First-principles data

Formula  Space group  System  Theory  Result
Al(OH)2At·2H2O  C2/c, #15  -  r2SCAN+rVV10  electron mass (at 6° from [10−1]) 0.33 m_e; electron mass (at 26° from the normal to the ab plane) 0.36 m_e; electron mass (along b) 0.37 m_e
Cl5Fr2Na3  C2/m, #12  -  HSE06 hybrid DFT  mean electron effective mass 0.38 m_e
lead(IV) sulfide (PbS2)  P42/nmc, #137  -  HSE06+D3  calculated least direct gap 0.57 eV; calculated band gap with spin-orbit coupling 0.58 eV; density 5.89 g/cm³; energy above competing phases 425 meV/atom
Cd5S3Se3Zn  P3m1, #156  (10-10) plane strained biaxially by -1.5%  Stillinger-Weber (force field)  volume 25 Å³/atom
F11V5  P21/c, #14  -  r2SCAN+U  net magnetic moment 0.0 μB/atom
FeTaTi2  P4/mmm, #123  (110) facet, 12.6-Å-thick slab  DFT (PBEsol)  work function 4.3 eV
Cu3LiTe4Zr  P-43m, #215  -  r2SCAN-L  onset of strong absorption (10 per μm) 2.108 eV; reflectance at 589 nm 37.35 %; refractive index at 589 nm 4.090; extinction coefficient at 589 nm 0.455; refractive index at 193 nm 2.079; extinction coefficient at 193 nm 2.020
Au2In2Pd  R-3m, #166  -  r2SCAN meta-GGA  interband ε2 (3 eV) 11; interband ε2 (5 eV) 5.5